{"compound": "CoNiCu3", "space_group": "Imm2", "system": "at 5 GPa", "method": "PBEsol", "net magnetic moment μ [μB/atom]": 0.37}
{"compound": "ZnCuY4", "space_group": "P4/mmm", "method": "r2SCAN", "ΔHf [eV per atom]": -0.19}